Simulation summary

DFT-r2SCAN predicts that HfSn2O6 (Pbcn) has an ε<sub>∞</sub> (r2SCAN) of 4.21.